crystal & symmetry & method & remark & result \\
\hline
CuGaSSe & Cc & PET-OMat-S (machine-learned potential) & - & unit cell volume (Z = 4) 332.4 Å³ \\
trigonal Te & - & PBEsol & - & volume of the conventional unit cell (3 atoms) 95.23 Å³ \\
Cs$_{2}$I$_{6}$Po & I4/m, tetragonal & r2SCAN & - & unit cell volume (18 atoms) 864.2 Å³ \\
Ir$_{2}$PtSc$_{4}$ & R-3m, rhombohedral & PET-MAD-S 1.6 (machine-learned potential) & - & unit cell volume (hexagonal axes, 21 atoms) 395.2 Å³ \\
gamma′-GaSe & R-3m & rVV10 & - & unit cell volume (hexagonal axes) 309.2 Å³; number of atoms in the cell 12; volume per atom 25.77 Å³ \\
CoGeMnZr & F-43m, cubic & LDA & - & cell volume 205.8 Å³; number of formula units Z 4 \\
As$_{2}$BaO$_{8}$Ti & P-3, trigonal & r2SCAN & - & conventional cell volume 172.7 Å³; number of formula units Z 1 \\
Mo$_{3}$N$_{4}$Ta & C2/m, monoclinic & PET-OMAD-S (machine-learned potential) & - & unit-cell volume (Z = 2) 160.3 Å³ \\
AlC$_{2}$Ta$_{3}$ & P6$_{3}$/mmc, hexagonal & HSE06 & - & conventional cell volume 157.5 Å³; number of atoms in the cell 12 \\
CMoNRuV$_{2}$ & C2, monoclinic & SevenNet-l3i5 (machine-learned potential) & - & volume of the unit cell (12 atoms) 137.4 Å³ \\
BiCHf$_{2}$ & P6$_{3}$/mmc, hexagonal & PBEsol & - & volume of the conventional unit cell 141.8 Å³; number of atoms in the cell 8; volume per atom 17.72 Å³ \\
GeSe$_{2}$ & Fdd2, orthorhombic & PBE & - & unit cell volume (Z = 24) 2461 Å³ \\
AuMg$_{3}$Si$_{2}$Y$_{3}$ & P-62m, hexagonal & PBEsol & - & volume of the conventional unit cell 189.9 Å³; number of atoms in the cell 9 \\
HfNb$_{2}$O$_{8}$Zr & C222, orthorhombic & MACE-MPA-0 (machine-learned potential) & - & cell volume (24 atoms) 333.2 Å³ \\
B$_{2}$NP & Pmn2$_{1}$, orthorhombic & r2SCAN & - & cell volume V (Z = 2) 69.25 Å³; volume per atom 8.656 Å³ \\
AsSc$_{4}$Se$_{4}$ & I4/m, tetragonal & PET-OMAD-S (machine-learned potential) & - & cell volume V 388.1 Å³; number of atoms in the cell 18 \\
As$_{2}$Ga$_{3}$InP$_{2}$ & P-4m2, tetragonal & LDA & - & volume of the conventional unit cell 178.2 Å³; number of formula units Z 1 \\
Fe5PtNi4 & P4/mmm & PBEsol & - & unit cell volume (10 atoms) 113.9 Å³ \\
CdSeTeZn & R3m, rhombohedral & r2SCAN & - & unit-cell volume (hexagonal axes) 344.4 Å³; number of formula units Z 3; volume per atom 28.70 Å³ \\
hexagonal PRuZr & - & PET-OMAD-S (machine-learned potential) & - & unit-cell volume (Z = 3) 134.1 Å³; volume per atom 14.90 Å³ \\
CuLiP$_{6}$Si$_{4}$ & Cm, monoclinic & PET-MAD-S 1.6 (machine-learned potential) & - & unit cell volume 439.4 Å³; number of formula units Z 2 \\
Nb$_{2}$O$_{5}$ & Pmmn, orthorhombic & PBEsol & - & volume of the unit cell 194.1 Å³; number of formula units Z 2 \\
AlGa$_{2}$N$_{3}$ & P6$_{3}$mc, hexagonal & PBEsol+D3(BJ) & - & volume of the conventional unit cell 130.6 Å³; number of atoms in the cell 12 \\
Cd$_{2}$PSb$_{3}$Sn$_{2}$ & C2, monoclinic & HSE06 & - & cell volume V 516.0 Å³; number of formula units Z 2 \\
AgBiPd$_{2}$ & P4/mmm, tetragonal & PBEsol & - & cell volume (Z = 1) 71.32 Å³; volume per atom 17.83 Å³ \\
Mo$_{4}$TaW & Cmmm, orthorhombic & EAM (force field) & - & unit cell volume (12 atoms) 192.4 Å³ \\
MnGa2O4 & Fd-3m & PBE+U & - & conventional cell volume (Z = 8) 632.2 Å³; volume per atom 11.29 Å³ \\
Co9 Nd1 Si2 & I4$_1$/amd & PBE & - & unit cell volume (Z = 4) 594.2 Å³; volume per atom 12.38 Å³ \\
Sb$_{4}$SnY$_{3}$ & Pm-3m, cubic & AM05 & - & unit cell volume (8 atoms) 233.7 Å³; volume per atom 29.22 Å³ \\
SiO2 & P6322 & SevenNet-l3i5 (machine-learned potential) & - & unit cell volume (12 atoms) 195.2 Å³ \\
AgBaPTe$_{4}$ & I-4, tetragonal & SevenNet-0 (machine-learned potential) & doubtful: it relaxed to a cell whose proportions differ from the given one's by over 8% & unit cell volume 528.7 Å³; number of atoms in the cell 14 \\
Ca3Zn11 & Immm & HSE06 & - & unit cell volume (28 atoms) 531.0 Å³ \\